First-principles data

Ca$_{2}$ZnBiSb (calcium zinc bismuth antimonide) (Cmc2$_{1}$, #36) by r2SCAN+rVV10 → Ca-projected ⟨ω$_{ph}$⟩ 156 1/cm, Zn-projected ⟨ω$_{ph}$⟩ 122 1/cm, Bi-projected ⟨ω$_{ph}$⟩ 73 1/cm, Sb-projected ⟨ω$_{ph}$⟩ 112 1/cm
La$_{5}$InSc$_{2}$O$_{12}$ (lanthanum indium scandium oxide) (P1, #1) by DFT-PBEsol (remark: doubtful) → hole effective mass m$_{h}$* harmonically averaged over directions 2.717 m_0
Cu$_{2}$ZnSnTeSe$_{3}$ (P1, #1) by DFT-r2SCAN → bulk modulus B 60 GPa
MgTi5Ga3 (P63/mcm) by DFT-r2SCAN → absolute value of the nuclear quadrupole coupling constant of gallium 13.1 MHz, highest-frequency Ga NQR line 6.55 MHz
MoTe$_{2}$F (R$\bar{3}$m, #166), keeping the CrTe$_{2}$F lattice by DFT-r2SCAN → DOS within ~0.2 eV of E$_{F}$ 0.428 states/eV per atom, Fermi velocity averaged over the Fermi surface 4.242 10⁵ m/s, degree of spin polarisation around E$_{F}$ 19.71 %, max. atomic spin moment m$_{s}$ 1.992 μB
HfIn2F8 (C2/m) by DFT-PBEsol (remark: doubtful) → mean nearest-neighbor separation 2.026 Å, conventional unit cell angle β 90.11 degrees
W$_{2}$InGaO$_{8}$ (tungsten indium gallium oxide) (Imm2, #44), P = 4.5 GPa by MACE-MPA-0 (machine-learned potential) → lowest q = 0 optical phonon frequency ν$_{opt}$ (minus sign if imaginary) 74.53 1/cm
Ca$_{3}$AlAs$_{3}$ (calcium aluminum arsenide) (Pnma, #62) by r2SCAN with spin–orbit coupling (remark: The undoped crystal's own electrons and holes change the coefficient by 10 μV/K or more up to 10¹⁸ per cm³ at 900 K, and the second set's often at heavier doping and lower temperature too. Those values hang on the gap, and on giving electrons and holes the same relaxation time. r2SCAN usually makes a gap too narrow. HSE06 gives these bands a gap of 1.26 eV) → intrinsic σ/τ at 600 K 0.00022 ×10¹⁸ per Ω m s, intrinsic σ/τ at 900 K 0.012 ×10¹⁸ per Ω m s